Calculated properties

According to DFT (PBEsol), orthorhombic Ag2Nb3Se6Te [Amm2] has a unit cell volume of 513.5 Å³ and a number of formula units Z of 2.

At the r2SCAN meta-GGA level, cubic Fr2NaSbF6 [Fm-3m] shows a unit cell volume (Z = 4) of 775.6 Å³ and a volume per atom of 19.39 Å³.

At the DFT (PBEsol) level, Ge3Sn [P3m1] shows a unit cell volume of 205.6 Å³ and a number of formula units Z of 2.

According to DFT (PBEsol), monoclinic SrP3 [C2/m] has a unit cell volume (Z = 4) of 346.1 Å³ and a volume per atom of 21.63 Å³.

At the DFT-LDA level, tetragonal CaIrGa3 [I4mm] shows a unit cell volume of 183.7 Å³ and a number of formula units Z of 2.

At the GFN1-xTB (tight binding) level, Mo2SSe3 [P3m1] (remark: doubtful: it relaxed to a cell whose proportions differ from the given one's by over 8%) shows a unit cell volume of 117.7 Å³ and a number of formula units Z of 1.

According to PET-OMat-S (machine-learned potential), monoclinic HfV3Si3Ge [Pm] has a unit cell volume of 116.9 Å³ and a number of atoms in the cell of 8.

At the r2SCAN meta-GGA level, monoclinic BaSr2Ag3O6 [C2/m] shows a unit cell volume (24 atoms) of 371.5 Å³.